First-principles data

Q: What does r²SCAN give for Zr4V3Mn5 in Amm2?
A: The nearest-neighbour V–Mn distance is 2.52 Å, the nearest-neighbour Zr–Mn distance is 2.93 Å and the nearest-neighbour Zr–V distance is 2.97 Å.